formula  space group  functional  remark  result
Cs$_{2}$GeCl$_{3}$Br  I4mm  MACE-MPA-0 (machine-learned potential)  -  cell volume V (14 atoms) 519.0 Å³
copper chromium disulfide  R3m  PBEsol  -  cell volume V (hexagonal axes) 188.2 Å³; number of atoms in the cell 12
CdZnSeTe  P3m1  PET-OMAD-S (machine-learned potential)  -  cell volume V 112.4 Å³; number of formula units Z 1; volume per atom 28.09 Å³
CaBi$_{2}$PuO$_{8}$  Cmmm  r2SCAN  -  cell volume V (Z = 2) 361.7 Å³
MnTh$_{2}$N$_{3}$  Immm  PBEsol  -  cell volume V (Z = 2) 166.9 Å³
YAlGe  Cmcm  r2SCAN  -  cell volume V (Z = 4) 243.2 Å³
V5S4  I4/m  vdW-DF3-opt1  -  cell volume V (Z = 2) 247.5 Å³; volume per atom 13.75 Å³
Cd$_{4}$SbB$_{3}$O$_{10}$  Cm  PBE+D3  -  cell volume V 455.2 Å³; number of atoms in the cell 36; volume per atom 12.64 Å³
Nb$_{2}$PTe$_{2}$  P$\bar{3}$m1  r2SCAN+rVV10  -  cell volume V 113.8 Å³; number of formula units Z 1
Cs$_{2}$LiGaHF$_{5}$  Cm  PBEsol  -  cell volume V 334.8 Å³; number of formula units Z 2
ScTi2Fe3  P4/mmm  r2SCAN+rVV10  -  cell volume V 79.33 Å³; number of atoms in the cell 6
galena (lead sulfide)  -  PET-MAD-S 1.6 (machine-learned potential)  -  cell volume V 214.3 Å³; number of formula units Z 4; volume per atom 26.79 Å³
Zn2PCl  I-42d  r2SCAN  -  cell volume V 350.1 Å³; number of atoms in the cell 16; volume per atom 21.88 Å³
InAlO$_{3}$  Pnma  LDA  -  cell volume V 190.8 Å³; number of formula units Z 4
In$_{2}$BiTe  P4/mmm  HISS  -  cell volume V 119.0 Å³; number of atoms in the cell 4
MgCu$_{2}$In$_{2}$S$_{5}$  Cm  PBEsol  -  cell volume V (Z = 2) 425.9 Å³
BaMn$_{2}$Sb$_{2}$  I4/mmm  r2SCAN  not the ground state; doubtful: it relaxed to a cell whose proportions differ from the given one's by over 8%  cell volume V 287.4 Å³; number of atoms in the cell 10
CsV$_{2}$O$_{5}$  P2$_{1}$/m  r2SCAN  -  cell volume V 281.0 Å³; number of formula units Z 2; volume per atom 17.56 Å³
RhPtCu$_{2}$Al$_{8}$  C222  MACE-MPA-0 (machine-learned potential)  -  cell volume V 370.0 Å³; number of atoms in the cell 24
InSe$_{3}$  P1  r2SCAN+D3(BJ)  -  cell volume V 232.3 Å³; number of atoms in the cell 8
NiZnInSb  P3m1  PET-OMat-S (machine-learned potential)  -  cell volume V 79.05 Å³; number of atoms in the cell 4
orthorhombic In2CrTeO8  Cmmm, no. 65  PBEsol  -  cell volume V 282.5 Å³; number of formula units Z 2
Zn6STe5  Cm  Stillinger-Weber (force field)  -  cell volume V 643.6 Å³; number of atoms in the cell 24
tetragonal MgNi2AuN  P4/mmm, no. 123  HSE12s  -  cell volume V (5 atoms) 60.71 Å³
Cs$_{11}$InNb$_{4}$Te$_{4}$S$_{12}$  P1  r2SCAN+rVV10  -  cell volume V (Z = 1) 1206 Å³; volume per atom 37.69 Å³
TlPb$_{2}$LaSe$_{4}$  P2/m  r2SCAN+rVV10  -  cell volume V (8 atoms) 238.6 Å³
TaNb$_{2}$W$_{2}$V  Cmmm  HSE06  -  cell volume V 195.6 Å³; number of atoms in the cell 12
germanium diselenide  I$\bar{4}$2d  PBEsol  -  cell volume V 322.0 Å³; number of formula units Z 4
tetragonal ReSn4  I4/mmm, no. 139  HSE12s  -  cell volume V 245.5 Å³; number of atoms in the cell 10; volume per atom 24.55 Å³
Ba$_{2}$CdBi$_{2}$  Cmc2$_{1}$  SevenNet-l3i5 (machine-learned potential)  -  cell volume V 845.3 Å³; number of formula units Z 4
NbSnS$_{3}$Se  Ima2  PET-OMat-S (machine-learned potential)  -  cell volume V 603.5 Å³; number of atoms in the cell 24
LuBiO4  I41/amd  r2SCAN+rVV10  -  cell volume V 354.2 Å³; number of formula units Z 4